At the DFT-r2SCAN level, a CrB/AlGaN₂(101̄0) Schottky contact shows a γ_int of 3.06 J/m^2. At the PBEsol+DMFT level, BaLaNiSbO6 in Cm (at 4 GPa) shows a maximum long-time d-shell magnetic moment in the paramagnetic phase of 1.860 Bohr magnetons and a largest instantaneous d-electron local moment of 1.900 Bohr magnetons. At the linear response in PBEsol level, NbAl5 in P-62c shows an EPC constant λ of 0.72. At the DFT-PBEsol level, chromium incorporated on the molybdenum sublattice in B₂MnMo₄Si in #69 (1 in every 16 substituted) (remark: not the ground state) shows a mean density of states in a window of roughly ±0.4 eV centred on E_F of 0.658 states/eV per atom, a spin polarization near the Fermi level of 14.00 %, a net spin magnetisation per cell of 8.56 Bohr magnetons and a maximum site-projected spin moment of 1.851 Bohr magnetons. At the DFT-r2SCAN level, AlPd₃Sr₂Zn₄ in #115 shows a n(Pd 4d) per atom summed over filled states of 9.6, an E_F-referenced center of mass of the occupied Pd 4d partial DOS of -3.02 eV, a n(Zn 3d) per atom summed over filled states of 10, an E_F-referenced center of mass of the occupied Zn 3d partial DOS of -7.32 eV, a n(Al 3p) per atom summed over filled states of 2.9 and an E_F-referenced center of mass of the occupied Al 3p partial DOS of -2.55 eV. According to DFT-r2SCAN, AlF₆Li₂ in #136 has a nearest-neighbour Al–F distance of 1.80 Å and a nearest-neighbour Li–F distance of 1.97 Å. According to DFT-HSE06, a neutral Ti-on-Ge antisite in Ti3Ge in Pm-3n (32-atom cell, Ge-rich) (remark: doubtful: it includes the strain energy of another functional's geometry) has a formation energy E_f of 2.3 eV. According to r²SCAN + spin-orbit coupling, Sr3Cu2Cd2As4 in P-3m1 has a VB spin splitting of 0.00 meV, a linear-in-k valence-band spin-splitting parameter of 0.00 eV Å, a conduction band spin-splitting energy of 0.00 meV and a spin-splitting coefficient α_CB of 0.00 eV Å.